Calculated properties

We ran DFT (PBE) on TiGeSi in C2/c and found that its cell volume V is 181.9 Å³ and its number of formula units Z is 4.